Sn5Mn8Ti7 (I-4m2, no. 119), (116) face
functional: r2SCAN meta-GGA
work function φ: 3.91 eV

ScAgGe (P-62m), (10-10) surface, ending in Ag over Ge
functional: r2SCAN meta-GGA
work function φ: 4.20 eV

Sn3Eu5H (I4/mcm, no. 140), (001) face, top layer 2 Eu, then SnH
functional: r2SCAN meta-GGA
work function φ: 2.73 eV

AlFeMnW (F-43m, no. 216), (110) face, d_slab = 8.2 Å
functional: r2SCAN meta-GGA
remark: doubtful
work function φ: 4.66 eV

Cu4SrAs2 (R-3m, no. 166), (11-20) face
functional: r2SCAN+rVV10
work function φ: 3.90 eV

CrS (P63/mmc), (21-30) surface
functional: r2SCAN meta-GGA
work function φ: 4.58 eV

Al2IrNb3 (P6/mmm, no. 191), (22-41) face
functional: r2SCAN meta-GGA
work function φ: 4.03 eV

VHf4N4 (I4/m, no. 87), (110) face, d_slab = 9.8 Å
functional: DFT (PBEsol)
work function φ: 2.96 eV

Sc3GeSe2 (Immm, no. 71), (105) face
functional: r2SCAN meta-GGA
work function φ: 3.28 eV

ordered Ta1.5Nb0.5CN (P-6m2, no. 187), (11-20) face, d_slab = 7.4 Å
functional: r2SCAN meta-GGA
work function φ: 4.38 eV

Pd5As (C2/m, no. 12), (001) face, top layer a half-occupied layer of Pd, then Pd
functional: r2SCAN meta-GGA
work function φ: 4.41 eV

Cr6ScGe6 (Amm2, no. 38), (010) face, top layer 2 Ge, then 2 Cr
functional: r2SCAN meta-GGA
work function φ: 4.66 eV

La2CP (P1, no. 1), (010) face, top layer 2 La, then CP
functional: r2SCAN meta-GGA
work function φ: 2.32 eV

GaIr8Ti3 (P4/mmm, no. 123), (111) face
functional: r2SCAN meta-GGA
work function φ: 4.45 eV

WGe2 (I4/mmm, no. 139), (101) face
functional: r2SCAN meta-GGA
work function φ: 4.93 eV

Ga3Cu3Rh (P6_3/m, no. 176), (0001) face, d_slab = 10.3 Å
functional: HISS
work function φ: 4.75 eV

ZnGdSi3 (I4mm, no. 107), (100) face
functional: r2SCAN+rVV10
work function φ: 4.16 eV

Pt6Co7 (R-3m, no. 166), (10-11) face, d_slab = 8.1 Å
functional: DFT (PBEsol)
work function φ: 5.07 eV

Pt2Ni2Fe (P4/m, no. 83), (111) face
functional: r2SCAN meta-GGA
work function φ: 4.71 eV

La3Ba (R-3m, no. 166), (11-20) face, d_slab = 11.2 Å
functional: MS-B86bl
work function φ: 2.37 eV

HfRh4Zn3 (P4/mmm), (100) surface, ending in Rh2Zn2 over HfRh2Zn
functional: r2SCAN meta-GGA
work function φ: 4.63 eV

CoMnS2 (P-4m2), (001) surface, ending in S over CoMn
functional: r2SCAN+rVV10
work function φ: 5.30 eV

ilmenite-type TiCoO3, (0001) face, d_slab = 18.4 Å
functional: r2SCAN meta-GGA
work function φ: 4.58 eV

NiNdSb (F-43m, no. 216), (100) face, without spin polarization
functional: r2SCAN meta-GGA
work function φ: 3.34 eV

ScGeO (P4/nmm), (101) surface
functional: r2SCAN meta-GGA
work function φ: 4.17 eV

PbAgPr (P6_3mc, no. 186), (0001) face, top layer a half-occupied layer of Pr, then Ag
functional: r2SCAN meta-GGA
work function φ: 2.24 eV

Al3W5 (P4/mmm, no. 123), (001) face
functional: r2SCAN meta-GGA
work function φ: 4.03 eV

VHfS2Te2 (P2/m, no. 10), atomically thin sheet, 2-layer slab
functional: r2SCAN meta-GGA
work function φ: 5.29 eV

La4SrSe5 (I4/mmm, no. 139), (001) face, d_slab = 15.1 Å
functional: HSE06 hybrid DFT
work function φ: 2.43 eV

Al12Ti (Im-3, no. 204), (001) face, d_slab = 11.4 Å
functional: DFT-LDA
work function φ: 4.34 eV

Ta2ZrC (Cmmm, no. 65), (110) face, top layer Ta, then C
functional: r2SCAN meta-GGA
work function φ: 3.76 eV

Ir3La (R-3m, no. 166), (10-11) face
functional: r2SCAN meta-GGA
work function φ: 2.99 eV